Calculated properties

Task: estimate the DFT-PBEsol result for Ti4Cr2Ge5 [Ibam].
Answer: compression modulus 163 GPa

Task: estimate the DFT-r2SCAN result for a (021) slab of Al2 N6 W3 [Cmcm] (remark: perhaps lowered by a distortion).
Answer: surface formation energy 2.2 J/m2